Calculated properties

Task: estimate the r²SCAN result for MnFe4Ga in P-1.
Answer: unit cell volume 150.0 Å³ and number of formula units Z 2

Q: What does r2SCAN+D4 give for CaF2 in Fm-3m?
A: The conventional cell volume is 160.0 Å³ and the number of formula units Z is 4.

Task: estimate the r2SCAN+rVV10 result for Rb2SmYSe4 in P2/m.
Answer: volume of the conventional unit cell 245.9 Å³, number of atoms in the cell 8 and volume per atom 30.74 Å³

Task: estimate the GGA-PBEsol result for NbZn2Al in P4/mmm.
Answer: unit cell volume (4 atoms) 59.27 Å³ and volume per atom 14.82 Å³

Q: What does SevenNet-l3i5 (machine-learned potential) give for VMoNi14 in Imm2?
A: The cell volume is 353.8 Å³ and the number of formula units Z is 2.

Task: estimate the r²SCAN result for MgNi11 in C2/m.
Answer: cell volume V (24 atoms) 262.3 Å³

Q: What does vdW-DF-cx give for Co3Sn2S2 in R-3m?
A: The conventional cell volume (hexagonal axes, 21 atoms) is 317.5 Å³.

Task: estimate the HSE06 result for K4ZnOS2 in P21/c.
Answer: unit-cell volume (Z = 4) 789.1 Å³

Task: estimate the r2SCAN+rVV10 result for RhSn in Pm-3m.
Answer: volume of the unit cell 33.50 Å³ and number of atoms in the cell 2

Task: estimate the optB88-vdW result for InGa3N3As in P3m1.
Answer: cell volume V 126.0 Å³ and number of atoms in the cell 8

Task: estimate the GGA-PBEsol result for Hf4TiCrC2N4 in Amm2.
Answer: conventional cell volume (Z = 2) 263.3 Å³ and volume per atom 10.97 Å³

Task: estimate the r²SCAN result for Ti2NbPd in Cmmm.
Answer: volume of the unit cell 131.1 Å³ and number of atoms in the cell 8